[r²SCAN+rVV10] K₂Se₂ in P6̄2m: D_calc = 2.90 g/cm^3, energy above the convex hull of competing phases = -19 meV per atom, E_coh = 2.92 eV/atom